With r²SCAN, we obtain for monoclinic GaSbO3 in Cc a nearest-neighbour bond length d(Ga–O) of 1.83 Å and a nearest-neighbour bond length d(Sb–O) of 2.00 Å.
With r²SCAN, we obtain for trigonal InRh3Sc2 in P-3m1 an electrical resistivity along the a axis at room temperature of 17 μΩ-cm and a resistivity parallel to c at room temperature of 18 μΩ-cm.
Calculations on tetragonal HfLa2N2S2 in I4/mmm with r2SCAN + spin-orbit coupling (remark: The undoped crystal's own electrons and holes change the coefficient by 10 μV/K or more up to 10¹⁸ per cm³ at 900 K, and the second set's often at heavier doping and lower temperature too. Those values hang on the gap, and on giving electrons and holes the same relaxation time. r2SCAN usually makes a gap too narrow. HSE06 gives these bands a gap of 1.62 eV) yield an intrinsic a-axis conductivity normalised by the relaxation time τ at 600 K of 0.00038 ×10¹⁸ per Ω m s, an intrinsic a-axis conductivity normalised by the relaxation time τ at 900 K of 0.019 ×10¹⁸ per Ω m s, an undoped electrical conductivity over relaxation time along the c axis at 600 K of 4.8e-05 ×10¹⁸ per Ω m s and an undoped electrical conductivity over relaxation time along the c axis at 900 K of 0.0025 ×10¹⁸ per Ω m s.
With r²SCAN, we obtain for Zr2TiN in Immm a formation energy per atom of -1.04 eV atom⁻¹.
With r²SCAN, we obtain for tetragonal NbPdAgO4 in I4/mmm a formation energy per atom of -1.31 eV atom⁻¹.
Calculations on rhombohedral Mn3MgO7 in R-3 (temperature: 600 K) with r2SCAN+U yield a cubic force at classical thermal amplitudes (% of harmonic) of 18, a 4ph percentage of the scattering rate of heat-carrying modes of 7 and a percentage contribution of tunneling to thermal conductivity of 5.
Calculations on monoclinic InAuPd4 in C2/m with r²SCAN (remark: without LO-TO splitting) yield an ω_max(Γ) of 193 cm⁻¹.
With MACE-MPA-0 (machine-learned potential), we obtain for orthorhombic SnLa2O5 in Pbam a Hill shear modulus of 59.36 GPa, a Young's modulus (Voigt–Reuss–Hill average) of 156.4 GPa, a Poisson's ratio (Voigt–Reuss–Hill average) of 0.317, a longitudinal sound speed in the polycrystalline material of 5.574 km s⁻¹, an aggregate shear-wave velocity VS of 2.883 km s⁻¹ and an elastic-constant Debye temperature TD of 400.1 K.
Calculations on monoclinic PuCdRb2S4 in P2/m with r2SCAN+rVV10 yield an average volume per atom of 26.5 Å3/atom.
With r2SCAN+rVV10 with HSE06 band edges, we obtain for O substituting for Cl (OCl) in antifluorite PtK2Cl6 a ZPL position for hole capture by a center of charge -1 of 2.84 eV.
With rVV10, we obtain for 3R-NbSe2 in R3m a bulk modulus B of 46 GPa. In experiments on NbSe2 (P63/mmc), the bulk modulus is 41 GPa.
With r2SCAN shifted to the HSE06 gap, we obtain for monoclinic CrAlGa2Se6 in C2/c a n∞ of 2.92, a high-frequency dielectric constant of 8.54, an index of refraction n for 589 nm light of 3.40, a static electronic birefringence of 0.042, a Δn at 589 nm of 0.046 and a photon energy at which the direct absorption coefficient reaches 1 μm⁻¹ of 1.71 eV.
With r²SCAN, we obtain for FeRh5Pd2 in I4/mmm a bulk modulus B of 233 GPa.
Calculations on tetragonal SnLi2GeS4 in I-42m with PET-OMat-S (machine-learned potential) yield a lowest zone-centre optic mode frequency (negative when imaginary) of -84.17 cm⁻¹.
Calculations on tetragonal GaBe2CuTe4 in I-4 (temperature: 300) with Boltzmann equation in r2SCAN yield a κl,avg (300 K, phonon BTE, r2SCAN) of 17.75 W/(m·K), a lattice thermal conductivity along the least conductive direction at room temperature (r2SCAN) of 16.9 W/(m·K), a lattice thermal conductivity anisotropy ratio κ_max/κ_min at room temperature (BTE, r2SCAN) of 1.07, a mean phonon Γ/ω at room temperature (r2SCAN BTE) of 0.70 % and a proportion of κL due to wave-like phonon tunnelling at room temperature (Boltzmann equation, r2SCAN) of 0.29 %.
Calculations on a vacant O site (VO) in amorphous TeO2 with HSE (remark: this method missed its lab check; a learned potential made the glass; only 2 of 6 sites gave a value) yield a std. dev. over sites, vertical level vs. VBM, +2 → +1 of 0.23 eV.
Calculations on monoclinic MoTaCa2O6 in P2_1/m with r2SCAN+U yield a Mo-projected spin moment magnitude from a calculation with spin-orbit coupling of 1.61 μB.
With HSE, we obtain for F vacancy in BaHfF6 in Cmme (site 16o at 0.19 0.13 0.75) (remark: further charges may be stable) a (+1/0) donor level above the valence band of 8.33 eV, a (+1/0) donor level below the conduction band of 1.19 eV, a (0/-1) acceptor level above the valence band of 8.47 eV and a (0/-1) acceptor level below the conduction band of 1.06 eV.
Calculations on MnSn2SbO8 in Cmmm with r2SCAN+U (remark: without LO-TO splitting) yield an ω_max(Γ) of 793 cm⁻¹.
Calculations on the (110) surface of Bi2MnCrO6 in P1 (ending in O over O, O and 2 Bi, from the bulk band edges) with r2SCAN+U yield a surface ionization potential (IP) of 4.50 eV.
With GGA-PBEsol, we obtain for trigonal PbHf2Ba3O9 in P-3m1 a bulk modulus B of 152 GPa.
With HSE, we obtain for B 1s in rhombohedral B4C a binding energy EB (E_VBM = 0) of 186.29 eV.
With HSE, we obtain for Cd substituting for Al (CdAl) in tetragonal Al2Co in P4/mmm (sublattice concentration 1/16) a DOS within ~0.4 eV of EF of 0.274 states/eV per atom.
With dielectric-dependent PBE0, we obtain for amorphous Ga0.9Hf0.1O1.55 on InP (remark: a learned potential made the glass; this method failed its lab check) a theoretical electronic band gap of the insulating layer of 4.871 eV.
Calculations on the Fm-3m SrCl2 (111)/Ibam SiSe2 (010) interface with r2SCAN+rVV10 with HSE06 band edges yield a valence band discontinuity ΔEv (positive if higher in SrCl2) of -1.59 eV and a conduction band discontinuity ΔEc (positive if higher in SrCl2) of 2.40 eV.
Calculations on cubic Zn4Mn in Im-3m with PET-OMat-S (machine-learned potential) (remark: not the ground state) yield a Hill shear modulus of 21.09 GPa, a Young's modulus (Voigt–Reuss–Hill average) of 55.83 GPa, a Γ-point frequency of the computational cell's topmost phonon branch of 287.4 cm⁻¹, a Poisson's ratio (Voigt–Reuss–Hill average) of 0.324, a longitudinal sound speed in the polycrystalline material of 3.836 km s⁻¹ and an aggregate shear-wave velocity VS of 1.960 km s⁻¹.
Calculations on InSe3 in P1 with r2SCAN and r2SCAN+rVV10 yield a maximum Pockels coefficient r_max of 9.59 pm/V, a maximum electro-optic figure of merit n³r of 213 pm/V and a maximum electro-optic figure of merit n³r/ε (ε along the field) of 22.7 pm/V.
Calculations on monoclinic FeCoF4 in P2_1/c with r2SCAN+U yield a cv at 298 K of 0.673 J g⁻¹ K⁻¹.
With HSE, we obtain for trigonal SnLiFrF6 in P312 a theoretical electronic band gap of 7.39 eV.
Calculations on the orthorhombic Rb4FrH5(100) surface in Immm (slab thickness = 6.4 Å) with HSE yield a γ_surf of 0.26 J/m².
Calculations on tetragonal Ga4CuNi3Y2 in P-4m2 with r²SCAN yield a width of the energy range where the principal components of Re ε differ in sign of 0.00 eV and a mean imaginary dielectric constant ε₂ due to interband transitions at wavelengths of 800 to 2500 nm of 32.
With HSE06+D3(BJ), we obtain for a neutral vacant Sb site (VSb) (3-fold site) in rhombohedral Sb3Se2 in R-3m (35 atoms/cell) a DOS within ~0.4 eV of EF of 0.356 states/eV per atom.